Simulation summary

BaAuScSe3 [#11]
functional: r²SCAN+rVV10
bulk modulus: 52 GPa

ordered Mg0.25Cd0.75S [#215], point defect Li(Cd)
functional: r²SCAN+rVV10 with HSE06 band edges
emission width at 300 K (electron capture at charge 0): 0.48 eV

CaGe3Cl8 [#8]
functional: r²SCAN+rVV10
electron density of states mass: 2.7 m_e
effective density of conduction states at 300 K: 1.1e+20 per cm³
distance to the next conduction band: 0.10 eV
hole mass: 0.59 m_e
hole density of states mass: 2.6 m_e
effective density of valence states at 300 K: 1e+20 per cm³

Sr4Nb2O9 [#71]
functional: r²SCAN shifted to the HSE06 gap
onset of direct absorption at 1 per μm: 4.85 eV
calculated onset above band gap: 0.50 eV
onset of direct absorption at 10 per μm: 5.09 eV
direct absorption at 589 nm: 0.00 per μm
efficiency of an ideal solar cell 0.5 μm thick by direct absorption: 0.0 %

P6_3/mmc Zr(0001) covered by Pm-3n Mo3Si(110)
functional: r²SCAN+rVV10
work of separation: 4.51 J/m²
shortest distance across: 2.54 Å
contact potential: -0.32 eV

Ba2MgReO6 [Fm-3m]
functional: DFT-r2SCAN
interband ε2 (3 eV): 1.2
interband ε2 (5 eV): 2.4

F-43m BN(111)B covered by Pnma Ni3B(010)
functional: r²SCAN+rVV10
shortest distance across: 1.86 Å
interface dipole: -0.66 eV

Ag2Bi2Al2S3Cl8 [#190]
functional: r²SCAN+rVV10
rms displacement along one axis at 298 K (Ag): 0.184 Å
rms displacement along one axis at 298 K (Bi): 0.145 Å
rms displacement along one axis at 298 K (Al): 0.145 Å
rms displacement along one axis at 298 K (S): 0.141 Å
rms displacement along one axis at 298 K (Cl): 0.191 Å

Zn3BN3 [#14]
functional: DFT-r2SCAN
density: 5.54 g/cm³
energy above competing phases: 208 meV/atom
cohesive energy: 3.77 eV/atom

TiMnCoGe [#216]
functional: DFT-r2SCAN
electronic permittivity: 31.5
ionic permittivity: 24.9
refractive index: 5.61
birefringence: 0.000
reflectance below the gap: 0.486
electronic polarisability: 10.4 Å³ per formula unit

Ia-3 La2O3(110)/Fm-3m GeTe(110) heterojunction
functional: r²SCAN+rVV10 with HSE06 band edges
valence offset (film less substrate): -3.32 eV
conduction offset (film less substrate): 1.31 eV

BaSrCaFeO6 [F-43m]
functional: r²SCAN+U
site moments (Fe): 2.56 μB
site moments (O): 0.17 μB

C12H15Cl2NO4 [#2]
functional: r²SCAN+rVV10
field gradient Vzz (N): -3.14 ×10²¹ V/m²
field gradient's asymmetry (N): 0.82
quadrupole coupling size (N): 1.55 MHz
highest NQR line (N): 1.48 MHz

K2CaVCl6 [#225]
functional: r²SCAN+U+rVV10
distance to the next valence band of its spin: 0.03 eV

NH4Y(SO4)2·H2O [#14]
functional: DFT-r2SCAN
formation energy: -1.57 eV/atom

AgAuTe [#12], conduction electrons
functional: r²SCAN + SOC
remark: The undoped crystal's own electrons and holes change the coefficient by 10 μV/K or more up to 10²⁰ per cm³ at 300 K, up to 10²⁰ at 600 K and up to 10²¹ at 900 K, and the second set's often at heavier doping and lower temperature too. Those values, of which some even have their sign reversed, hang on the overlap, and on giving electrons and holes the same relaxation time. r2SCAN can close a real gap. HSE06 gives these bands no gap
Seebeck coefficient at 300 K (doping 1e+18 per cm³): 8 μV/K
Seebeck coefficient at 300 K (doping 1e+19 per cm³): 8 μV/K
Seebeck coefficient at 300 K (doping 1e+20 per cm³): 7 μV/K
Seebeck coefficient at 300 K (doping 1e+21 per cm³): -7 μV/K